Simulation summary

| Crystal | Space group | Case | Functional | Result |
|---|---|---|---|---|
| Nb₄SiGe₃Se₄ | I-42m | - | DFT (LDA) | density of states within about 0.4 eV of the Fermi level 0.475 states/eV per atom |
| LaCuBi₂ | P4/nmm | - | r2SCAN+rVV10 | absorption of a small sphere in water (400 to 700 nm) 13 μm²/μm³; absorption of a small sphere in water (700 to 1350 nm) 6.6 μm²/μm³ |
| Hf2CuPd | Pmm2 | 3 + 3 superlattice | DFT (r2SCAN) | density of states within about 0.4 eV of the Fermi level 0.535 states/eV per atom |
| ScCu6Ga4 | P-6m2 | - | DFT (r2SCAN) | mean Bader charge (Sc) 1.58 e; mean Bader charge (Cu) -0.23 e; mean Bader charge (Ga) -0.05 e |
| Ce3IBr7 | P3m1 | - | r2SCAN+rVV10 | site moments (Ce) 1.27 μB |
| Sc₃Rh₃GeAs₂ | P-62m | - | DFT (r2SCAN) | field gradient Vzz (Ge) -5.01 ×10²¹ V/m²; field gradient's asymmetry (Ge) 0.00; quadrupole coupling size (Ge) 23.8 MHz; highest NQR line (Ge) 3.96 MHz; field gradient Vzz (As) -9.44 ×10²¹ V/m²; field gradient's asymmetry (As) 0.00 |
| CuAu-I InAlAs₂ | - | neutral vacant As site (Va_As), As-rich | r2SCAN+rVV10 | unrelaxed formation energy 4.23 eV; change of net moment 1 μB |
| LiCe₂Ag₃S₆ | C2/m | - | DFT (r2SCAN) | energy above hull 51 meV/atom; cohesive energy 4.21 eV/atom; density 5.30 g/cm³ |
| rock-salt burnt lime | Fm-3m | Ag interstitial (Agᵢ) | the study of a defect (r2SCAN, against HSE06's band edges, with one trapped carrier's self-interaction removed) | defect's formation energy in mid-gap, under the growth that favours it 6.48 eV; mid-gap cost of interstitial Ag from its element 6.48 eV |
| TiNbV | P4/nmm | - | DFT (r2SCAN) | interband ε2 (3 eV) 19; interband ε2 (5 eV) 10 |
| Ca₃Ni₂Si₄ | C2/m | - | DFT (r2SCAN) | colour CIELAB (L*) 75; colour CIELAB (a*) -1; colour CIELAB (b*) 13; colour CIELAB (C*) 13 |
| Sr2TcH6 | Fm-3m | - | DFT (r2SCAN) | energy above hull 0.0 meV/atom; cohesive energy 3.16 eV/atom; density 4.08 g/cm³ |